monoclinic C₄H₄N₆S₅ [P2₁/c, No. 14] was studied in r2SCAN+D3(BJ), where its atomic volume equals 12.4 Å3/atom.

Within r²SCAN, Cu2InBS4 [I-4] is found to have a low-frequency dielectric constant of 10.3.

The 189Os Mössbauer spectrum of Sr2MgOsO6 [I4/m] was studied in r²SCAN, where its Os isomer shift relative to a ¹⁸⁹Ir source equals -1.03 mm/s.

cubic Sr₃CaO₄ [Pm3̄m, No. 221] was studied in GGA-PBEsol, where its heat of formation equals -2.83 eV/atom.

Within r²SCAN, cubic SnSiF₆ [Fm3̄m, No. 225] is found to have an incompressibility of 61 GPa.

Within r2SCAN+U, AgFeGe2O6 [C2/c] is found to have an elastic constant C46 of 0.7 GPa.

Within r²SCAN, orthorhombic Sc₂Ni [Pnma, No. 62] is found to have a volume-normalized absorption cross section of a small nanosphere in water (400–700 nm) of 15 μm²/μm³ and a volume-normalized absorption cross section of a small nanosphere in water (700–1350 nm) of 6.2 μm²/μm³.

orthorhombic CsMnZrSe₃ [Cmcm, No. 63] was studied in r2SCAN+rVV10, where its average volume of cesium atoms by Bader partitioning equals 35.9 Å³, its average volume of manganese atoms by Bader partitioning equals 13.6 Å³, its average volume of zirconium atoms by Bader partitioning equals 14.5 Å³ and its average volume of selenium atoms by Bader partitioning equals 33.6 Å³.

Within Ziman's formula (on r2SCAN's electron-phonon coupling, with PBEsol's spin-orbit correction), TiW7 [P4/mmm] is found to have a d ln ρ_e-ph/dT at T = 300 K (r2SCAN, SOC-corrected where applicable) of 0.377 % per K.

Within SevenNet-0 (machine-learned potential), In4NPAs2 [P3m1] (+1.5% biaxial strain in the (10-10) plane) (remark: without LO-TO splitting) is found to have a highest optical phonon frequency at Γ of 452 cm-1.

Within r²SCAN, the (321) surface of cubic Li₃NbTe₄ [P4̄3m, No. 215] (remark: perhaps lowered by a distortion) is found to have an E_surf of 0.26 J/m^2.

Within LAK, VPt7 [Fm-3m] (remark: doubtful) is found to have a net magnetization of 0.15 μB/atom.

Within HSE, S on N's site next to interstitial F in wurtzite GaN [P63mc] (remark: the host may rearrange around S_N–F_i(+2)) is found to have a total magnetic moment in charge state +2 of 0 μ_B.

Within DFT-LDA, the (100) surface of orthorhombic Ca₂MgSe₃ [Immm, No. 71] (6.1 Å film) is found to have a surface EA of 4.09 eV.

The (103) surface of tetragonal Tc₂Al [I4/mmm, No. 139] was studied in r²SCAN, where its E_surf equals 2.81 J/m^2.

Within r2SCAN with HSE06 band edges, Li_Mg in tetragonal Ag₂MgSnS₄ [P4̄2m, No. 111] is found to have a (-1/0) defect level above the top of the valence band of 0.05 eV and a (-1/0) defect level below the bottom of the conduction band of 1.55 eV.

Within r²SCAN, cubic double perovskite Ba₂BiSbO₆ is found to have a Sb 5s orbital occupancy per atom of 0.7, a band center ε_5s − E_VBM of occupied Sb states of -8.47 eV, a Sb 5p orbital occupancy per atom of 1.1, a band center ε_5p − E_VBM of occupied Sb states of -5.19 eV, an O 2p orbital occupancy per atom of 5.2 and a band center ε_2p − E_VBM of occupied O states of -2.90 eV.

tetragonal Sc₂IrPt₃Ge₄ [P4̄m2, No. 115] was studied in r²SCAN, where its real part of the dielectric constant at a wavelength of 633 nm equals 2.0 and its imaginary relative permittivity (2nk) at 633 nm equals 20.

rhombohedral Mg₂IrZn₃ [R3̄m, No. 166] was studied in r²SCAN, where its average Bader charge of Mg equals 1.58 e, its average Bader charge of Ir equals -2.26 e and its average Bader charge of Zn equals -0.30 e.

Within r2SCAN+U, monoclinic tungsten pentoxide [C2/c, No. 15] is found to have a calculated density of 9.04 g/cm³ and an energy relative to competing phases of 58 meV atom⁻¹.

Within r2SCAN+rVV10, orthorhombic SrHgGeSe₄ [Ama2, No. 40] (at 300 K) is found to have a κ_L along a in a single 100 nm grain of 0.43 W/(m·K), a κ_L ∥ b (within one 100 nm grain) of 0.45 W/(m·K) and a κ_L ∥ c (within one 100 nm grain) of 0.54 W/(m·K).

Within GGA-PBEsol, cubic perovskite thallium manganese fluoride (+2% uniaxial strain along [001], other dimensions held) is found to have a net magnetization of 0.00 μB/atom.

Within r²SCAN, ScRhGa [P-62m] is found to have a heat of formation of -0.91 eV/atom.

The 121Sb Mössbauer spectrum of tetragonal Sc₂ZrSb₃ [I4/mmm, No. 139] was studied in r2SCAN+rVV10, where its mean IS (vs. InSb) equals 1.46 mm/s.

Within MACE-MPA-0+D3(BJ) (machine-learned potential), rhombohedral tetraarsenic triselenide [R3̄m, No. 166] (at 4.5 GPa) is found to have an atomic volume of 20.7 Å3/atom.

Within r²SCAN, monoclinic Ga₂Si₂O₇ [C2/c, No. 15] is found to have an atomic volume of 11.0 Å3/atom.

tetragonal Ca₃Ni₂O₆ [I4/mmm, No. 139] was studied in r²SCAN, where its calculated density equals 4.33 g/cm³, its energy relative to competing phases equals 72 meV atom⁻¹, its cohesive energy equals 5.18 eV/atom and its DOS(E_F) equals 0.15 per eV per atom.

Nᵢ in tetragonal Ca₃BN₃ [P4/mmm, No. 123] (in the growth that favours it most) was studied in r2SCAN with HSE06 band edges, where its energy of formation for net charge +1 with the electron chemical potential at the VBM equals 1.35 eV, its energy of formation for net charge 0 with the electron chemical potential at the VBM equals 1.83 eV, its energy of formation for net charge -1 with the electron chemical potential at the VBM equals 2.53 eV, its energy of formation for net charge -2 with the electron chemical potential at the VBM equals 3.52 eV and its energy of formation for net charge -3 with the electron chemical potential at the VBM equals 4.54 eV.

orthorhombic Hf₄Fe₃Pd [Pmmm, No. 47] was studied in r²SCAN, where its T_MF equals 603 K and its Curie-Weiss temperature θ_CW equals 591 K.

monoclinic C₁₈H₁₃FO₂ [P2₁, No. 4] was studied in r2SCAN+rVV10, where its density of states effective mass for electrons equals 9.1 m₀, its conduction band effective density of states N_c at 300 K equals 6.9e+20 cm^-3, its energy separation between the two lowest conduction bands equals 0.00 eV, its effective mass (holes) equals 3.3 m₀, its valence band DOS mass equals 3.5 m₀ and its VB effective density of states at 300 K equals 1.7e+20 cm^-3.

Within r2SCAN with HSE06 band edges, the ZrCr₂/AlGaAs₂ (110) metal-semiconductor junction (remark: this method failed its lab check) is found to have a barrier height Φ_Bn of 0.72 eV and a barrier height Φ_Bp of 1.02 eV.

Within r2SCAN+rVV10, triclinic VSiTe₃ [P1̄, No. 2] is found to have a V 3d PDOS at E_F (states/eV/V atom) of 0.94, a Si 3p PDOS at E_F (states/eV/Si atom) of 0.040, a Te 5s PDOS at E_F (states/eV/Te atom) of 0.005 and a Te 5p PDOS at E_F (states/eV/Te atom) of 0.17.